compound & space group & system & theory & remark & result \\
\hline
orthorhombic Pt₂Sc₃Zr & #26 & - & DFT-r2SCAN & - & C11 161 GPa; C12 89.2 GPa; C13 78.6 GPa; C22 174 GPa; C23 79.6 GPa; C33 132 GPa \\
tetragonal As₄La₂MgPd₃ & #115 & v_{La}×, 40 atoms per supercell, pure elements as reference & DFT (LDA) & doubtful: it includes the strain energy of another functional's geometry & energy of formation 3.93 eV \\
rhombohedral CoO₂Pt & #166 & -1.5% [0001] uniaxial strain & DFT-r2SCAN & - & volume 10.2 Å^3/atom \\
LuV₀.₂₅Mn₀.₇₅O₃ & #62 & disordered solid solution & r2SCAN+U & - & volume 11.0 Å^3/atom \\
rhombohedral Cl₆Li₂NaSb & #146 & 121Sb Mössbauer parameters & DFT-r2SCAN & - & chemical isomer shift of antimony with respect to InSb -10.19 mm/s; Sb quadrupole interaction eQV_zz 1.94 mm/s; EFG tensor eigenvalue Vzz for Sb -4.41 ×10²¹ V/m²; EFG asymmetry parameter η at the Sb site 0.00 \\
orthorhombic Ca₂IrNiSn₄ & #38 & - & DFT-r2SCAN & - & mean atoms-in-molecules (AIM) basin volume for Ca 14.1 Å^3; mean atoms-in-molecules (AIM) basin volume for Ni 17.6 Å^3; mean atoms-in-molecules (AIM) basin volume for Ir 26.2 Å^3; mean atoms-in-molecules (AIM) basin volume for Sn 25.9 Å^3 \\
Sr3Te2Se & Immm & at 300 K & r2SCAN+rVV10 & - & frequency at which the normalised accumulated lattice thermal conductivity for 100 nm crystallites reaches 50% 63 cm^-1; frequency at which the normalised accumulated lattice thermal conductivity for 100 nm crystallites reaches 90% 107 cm^-1 \\
monoclinic ClIO₂PbSrZn & #8 & - & DFT-PBEsol & - & lowest zone-centre optic mode frequency (negative when imaginary) 58.02 cm^-1; orientationally averaged electronic relative permittivity εr,∞ 4.776; orientationally averaged refractive index in the long-wavelength limit 2.186 \\